Computed values

[r²SCAN+rVV10] C13H8AuN3S2 [C2, no. 5]: conventional cell volume (Z = 4) = 1281 Å³
[DFT (LDA)] CdNiBa2 [R3m, no. 160]: conventional cell volume (hexagonal axes) = 419.2 Å³, number of atoms in the cell = 12